Computed values

Crystal & Theory & Remark & Result \\
\hline
tetragonal Ba$_{2}$OTe(001)/NaCl-type TmN(100) junction & r²SCAN+rVV10 & - & interface separation energy 0.466 J/m^2; shortest interfacial contact distance 3.29 Å; potential step due to the interface dipole -0.222 eV \\
rock-salt NbN(100)/orthorhombic Pd$_{3}$B(001) junction & r²SCAN+rVV10 & - & interface separation energy 2.25 J/m^2; shortest interfacial contact distance 2.27 Å; Φ(NbN) − Φ(Pd$_{3}$B) -1.76 eV \\
tetragonal GeO$_{2}$(110)/cubic ZrO$_{2}$(110) junction & r²SCAN+rVV10 & - & interface separation energy 1.61 J/m^2; shortest interfacial contact distance 1.79 Å; potential step due to the interface dipole 2.96 eV \\
body-centered cubic W(100)/hexagonal AlN(10$\bar{1}$0) junction, lattice match 2 & r²SCAN+rVV10 & this method failed a lab check: work of separation & interface separation energy 3.26 J/m^2 \\
Cc Cu2GeS3(010) on P42/nmc HfO2(100) & r²SCAN+rVV10 & - & interface separation energy 1.25 J/m^2; shortest interfacial contact distance 1.84 Å; potential step due to the interface dipole 2.65 eV \\
Os(0001)/SnO$_{2}$(100) (rutile structure) interface & r²SCAN+rVV10 & the interface didn't stay intact; this method failed a lab check: a work of adhesion's change between two substrates & work of interfacial separation per unit area 2.19 J/m^2; work of adhesion (capped at twice the metal surface energy) 2.19 J/m^2; Young–Dupré contact angle 114 ° \\
Pnma MoO3(100) on Fm-3m SrS(100) & r²SCAN+rVV10 & - & interface separation energy 0.448 J/m^2; shortest interfacial contact distance 2.58 Å; potential step due to the interface dipole 2.06 eV \\
trigonal Ta$_{2}$C(01$\bar{1}$1)/cubic NiAl(110) junction & r²SCAN+rVV10 & - & interface separation energy 3.29 J/m^2; shortest interfacial contact distance 2.00 Å; Φ(Ta$_{2}$C) − Φ(NiAl) -0.41 eV \\
orthorhombic CaAg(010)/hexagonal Ru(0001) junction & r²SCAN+rVV10 & - & interface separation energy 2.49 J/m^2; shortest interfacial contact distance 2.82 Å; Φ(CaAg) − Φ(Ru) -2.41 eV \\
cubic TaN(100)/tetragonal WSi$_{2}$(001) junction & r²SCAN+rVV10 & - & interface separation energy 3.64 J/m^2; shortest interfacial contact distance 1.79 Å; Φ(TaN) − Φ(WSi$_{2}$) -1.50 eV \\
H-phase Ti$_{2}$AlN(0001)/hexagonal Pd$_{2}$Ge(11$\bar{2}$1) junction & r²SCAN+rVV10 & - & interface separation energy 4.33 J/m^2; shortest interfacial contact distance 2.50 Å; Φ(Ti$_{2}$AlN) − Φ(Pd$_{2}$Ge) -0.05 eV \\
rhombohedral Zr$_{3}$O(0001)/rhombohedral Bi$_{2}$Te$_{3}$(0001) junction & r²SCAN+rVV10 & this method failed a lab check: work of separation & interface separation energy 2.31 J/m^2 \\
pyrochlore Bi$_{2}$Ru$_{2}$O$_{7}$(111)/cubic GeTe(111) junction & r²SCAN+rVV10 & this method failed a lab check: work of separation & interface separation energy 0.99 J/m^2 \\
Pca21 ZrO2(100) on I4/mmm Rb2CaH4(001) & r²SCAN+rVV10 & - & interface separation energy 0.53 J/m^2; shortest interfacial contact distance 1.97 Å; potential step due to the interface dipole 2.55 eV \\
Bi(0001)/ZrC(001) (rock salt structure) interface & r²SCAN+rVV10 & - & work of interfacial separation per unit area 0.660 J/m^2; work of adhesion (capped at twice the metal surface energy) 0.622 J/m^2; Young–Dupré contact angle 0 °; interfacial spacing d 2.89 Å \\
trigonal CaMg$_{2}$Bi$_{2}$(0001)/cubic InAs(110) junction & r²SCAN+rVV10 & - & interface separation energy 0.73 J/m^2; shortest interfacial contact distance 2.56 Å \\
W(110) on NiGe(111) (MnP structure) & r²SCAN+rVV10 & - & work of interfacial separation per unit area 4.16 J/m^2; work of adhesion (capped at twice the metal surface energy) 4.16 J/m^2; Young–Dupré contact angle 86 °; interfacial spacing d 1.97 Å \\
Au(111)/HfO$_{2}$(001) (baddeleyite structure) interface & r²SCAN+rVV10 & this method failed a lab check: a work of adhesion's change between two substrates & work of interfacial separation per unit area 0.830 J/m^2; work of adhesion (capped at twice the metal surface energy) 0.827 J/m^2; Young–Dupré contact angle 109 ° \\
body-centered cubic Ag$_{3}$PO$_{4}$(100)/tetragonal Sr$_{3}$Ti$_{2}$O$_{7}$(001) junction & r²SCAN+rVV10 & - & interface separation energy 1.01 J/m^2; shortest interfacial contact distance 2.06 Å; potential step due to the interface dipole 1.52 eV \\
bct In(110)/B35 CoSn(20$\bar{2}$1) junction, lattice match 4 & r²SCAN+rVV10 & - & interface separation energy 1.82 J/m^2; shortest interfacial contact distance 2.53 Å; Φ(In) − Φ(CoSn) -0.663 eV \\
matlockite-type NdOCl(001)/cubic BaO(100) junction & r²SCAN+rVV10 & - & interface separation energy 0.331 J/m^2; shortest interfacial contact distance 3.35 Å; potential step due to the interface dipole 0.253 eV \\
Im-3m Nb(110) on Im-3m W(110), fit 2 & r²SCAN+rVV10 & - & interface separation energy 5.38 J/m^2; shortest interfacial contact distance 2.57 Å; Φ(Nb) − Φ(W) -0.291 eV \\
Ir(111)/HfO$_{2}$(111) (baddeleyite structure) interface & r²SCAN+rVV10 & this method failed a lab check: a work of adhesion's change between two substrates & work of interfacial separation per unit area 1.40 J/m^2; work of adhesion (capped at twice the metal surface energy) 1.40 J/m^2; Young–Dupré contact angle 121 ° \\
tetragonal TiGa$_{3}$(112)/tetragonal MoSi$_{2}$(001) junction & r²SCAN+rVV10 & - & interface separation energy 2.75 J/m^2; shortest interfacial contact distance 2.41 Å; Φ(TiGa$_{3}$) − Φ(MoSi$_{2}$) -0.323 eV \\